antiperovskite Sr<sub>3</sub>SbN, at 300 K by r²SCAN+rVV10 => 50% quantile of the κ<sub>L</sub>-weighted phonon frequency distribution 67 cm⁻¹, 90% quantile of the κ<sub>L</sub>-weighted phonon frequency distribution 307 cm⁻¹
ramsdellite titanium dioxide, at 300 K by DFT-r2SCAN => 50% quantile of the κ<sub>L</sub>-weighted phonon frequency distribution 77 cm⁻¹, 90% quantile of the κ<sub>L</sub>-weighted phonon frequency distribution 266 cm⁻¹